Computed values

formula	symmetry	case	functional	isochoric heat capacity [MJ/(m³ K)]
rhombohedral Tm6ReO12	R-3, no. 148	at 600 K	DFT (r2SCAN)	3.04